* SrPdPtAl2 (P4/nmm): DFT (r2SCAN) field gradient Vzz (Sr) 1.88 ×10²¹ V/m², field gradient's asymmetry (Sr) 0.00, quadrupole coupling size (Sr) 13.9 MHz, highest NQR line (Sr) 2.31 MHz, field gradient Vzz (Pd) 9.90 ×10²¹ V/m², field gradient's asymmetry (Pd) 0.00
* Sc-Pt-In compound ScPtIn2 (#63): DFT (r2SCAN) states at the Fermi level 0.41 per eV per atom
* Ba-Au-Sn compound Ba2Au2Sn (#71): DFT-PBEsol lowest optical phonon at the zone centre (negative if imaginary) 51.65 cm⁻¹
* InTa4Se8 (indium tantalum selenide) (#216): DFT (r2SCAN) net spin moment (with spin-orbit coupling) 0.00 μB per formula unit
* Sr4N2S (#63), conduction electrons: r2SCAN + SOC (remark: The undoped crystal's own electrons and holes change the coefficient by 10 μV/K or more up to 10¹⁸ per cm³ at 900 K, and the second set's often at heavier doping and lower temperature too. Those values hang on the gap, and on giving electrons and holes the same relaxation time. r2SCAN usually makes a gap too narrow. HSE06 gives these bands a gap of 1.32 eV) highest power factor over relaxation time (300 K) 2.2 ×10¹⁰ W/(m K² s), highest power factor over relaxation time (600 K) 5.9 ×10¹⁰ W/(m K² s), highest power factor over relaxation time (900 K) 9.9 ×10¹⁰ W/(m K² s)
* La3AsO3 (C2/m): DFT (r2SCAN) electrons per atom (filled shells, As 4p) 4.0, band centre from the valence band top (filled shells, As 4p) -1.37 eV, electrons per atom (filled shells, O 2p) 4.7, band centre from the valence band top (filled shells, O 2p) -4.21 eV
* SiS2 (#33), +0.75% biaxial strain in the (001) plane: DFT-PBEsol lowest optical phonon at the zone centre (negative if imaginary) 86.50 cm⁻¹
* Ca-Mg-Ag-In compound CaMgAg4In2 (#166): DFT (r2SCAN) formation energy -0.23 eV per atom
* SnHg5Se5Te (#25): WC (remark: doubtful: it includes the strain energy of another functional's geometry) formation energy -0.16 eV per atom
* pyrite PtN2, -1.5% biaxial strain in the (111) plane: r2SCAN+rVV10 hole mass (harmonic mean over directions) 0.273 m_e, energy relative to the unstrained cell 7.495 meV/atom, mean in-plane stress, positive in tension -8.569 GPa
* Cs2CoCl4 (cesium cobalt chloride) (#62): r2SCAN+U+rVV10 and HSE06 strongest infrared line 320 cm-1, strongest infrared line's intensity 131 km/mol, total infrared intensity 638 km/mol, highest polar longitudinal frequency 338 cm-1
* hexagonal Gd2O3 (#164), -0.8% biaxial strain in the (11-20) plane: DFT (r2SCAN) electron effective mass 0.74 electron masses
* BaPd2Ge2 (P4/nmm): DFT (r2SCAN) absorption of a small sphere in water (400 to 700 nm) 34 μm²/μm³, absorption of a small sphere in water (700 to 1350 nm) 4.7 μm²/μm³
* GaRbPH (#156): DFT (r2SCAN) bulk modulus 40 GPa
* wurtzite CdO: DFT (r2SCAN) rms displacement at 298 K (Cd, c) 0.133 Å, rms displacement at 298 K (Cd, perpendicular to c) 0.115 Å, rms displacement at 298 K (O, c) 0.132 Å, rms displacement at 298 K (O, perpendicular to c) 0.113 Å
* Ba8Al10O41B12 (#2), Mg_Al, site 2i at 0.4 0.37 0.19: r2SCAN with HSE06 band edges (remark: further charges may be stable) transition level above valence band (0/-1) 1.81 eV, transition level below conduction band (0/-1) 4.44 eV
* Ca-Ir-Zn-In compound CaIrZnIn (#12): DFT (r2SCAN) elastic constant (C11) 87.6 GPa, elastic constant (C12) 38.8 GPa, elastic constant (C13) 35.4 GPa, elastic constant (C22) 116 GPa, elastic constant (C23) 77.1 GPa, elastic constant (C33) 93.5 GPa
* KNaAl2Te4 (potassium sodium aluminum telluride) (#124): r2SCAN+rVV10 change of the mean refractive index with pressure 47.03 10⁻³ per GPa, largest stress-optic coefficient 30.3 per TPa, largest acousto-optic figure of merit for longitudinal sound 72.16 10⁻¹⁵ s³/kg, largest Brillouin figure n⁷p²/ρv 1633 10⁻⁹ m² s/kg
* La3GaO6 (lanthanum gallium oxide) (#36), H_i: hybrid DFT (HSE06) transition level above valence band (+1/-1) 3.69 eV, transition level below conduction band (+1/-1) 1.79 eV
* orthorhombic InLiSe2: r2SCAN+rVV10 and r2SCAN electron Frohlich coupling 0.713, electron polaron binding 21 meV, electron polaron mass 0.28 m_e, hole Frohlich coupling 1.43, hole polaron binding 44 meV, mean longitudinal polar phonon 30 meV
* Mg-Sn-Bi compound Mg8SnBi2 (#12): DFT (r2SCAN) field gradient Vzz (Sn) 8.77 ×10²¹ V/m², field gradient's asymmetry (Sn) 0.17, field gradient Vzz (Bi) -11.3 ×10²¹ V/m², field gradient's asymmetry (Bi) 0.89, quadrupole coupling size (Bi) 115 MHz, highest NQR line (Bi) 17.9 MHz
* Mg-Ag-Al compound MgAg6Al5 (#65): DFT (r2SCAN) elastic constant (C44) 15.6 GPa, elastic constant (C55) 16.7 GPa, elastic constant (C66) 23.1 GPa
* Mg3FeInN4 (magnesium iron indium nitride) (#20): DFT (r2SCAN) formation energy -0.39 eV per atom
* MnP-type VS, no spin: DFT (r2SCAN) density 5.10 g/cm³, cohesive energy 4.85 eV/atom, states at Fermi level 0.897 per eV per atom; vs experimental value: VS (phase not stated): density = 4.89 g/cm³ (specific gravity)
* AlSb (F-43m): hybrid DFT (HSE06) theoretical band gap 1.79 eV; vs experimental value: band gap = 1.63 eV (zincblende)
* AuGeTe4 (C2/m), -2.4% biaxial strain in the (010) plane: DFT-PBEsol (remark: without LO-TO splitting) highest zone-center phonon 167 cm⁻¹
* Pb2MoO5 (C2/m): hybrid DFT (HSE06) theoretical least direct gap 4.27 eV, density 6.77 g/cm³, energy above competing phases -16 meV/atom; vs experimental value: density = 7.1 g/cm³ (single crystal)
* BaSr2SnO5 (barium strontium tin oxide) (#71): DFT (r2SCAN) electron mass (along a) 0.37 m_e, electron mass (along c) 0.38 m_e, electron mass (along b) 0.46 m_e
* Ag3GeF7 (Cm): DFT (r2SCAN) formation energy -1.86 eV per atom
* Sr-Ir-Ga compound Sr3Ir4Ga4 (#217): DFT (r2SCAN) highest mode slope 6.2 cm-1/GPa, highest mode Gruneisen parameter 2.52, least Gruneisen parameter of modes from 50 cm-1 0.0, bulk modulus 109 GPa
* BaRe2O8·H2O (P-1), (001) surface, ending in half a plane of H over half a plane of O, half a plane of H and 2 O, from the bulk band edges: DFT (r2SCAN) surface electron affinity 3.31 eV
* GaGeO3 (P-31m), at 300 K: DFT (r2SCAN) lattice thermal conductivity 27 W/(m K), isotopically pure lattice thermal conductivity 27 W/(m K), lattice thermal conductivity in 100 nm grains 11 W/(m K), lattice thermal diffusivity 11 mm²/s, isochoric heat capacity 2.44 MJ/(m³ K), heat capacity weighted anharmonic linewidth percent of frequency 1.3